Compound  Space group  Theory  Heat of formation [eV per atom]
Cs2NaIrCl6  P-3m1, #164  GGA-PBEsol  -1.48
Cd5SeS4  I-4  r2SCAN+rVV10  -0.77
CsLi2Br2Cl  Cmcm, #63  r2SCAN+rVV10  -1.95
Mg2CoRh9  P4/mmm, #123  r²SCAN  -0.12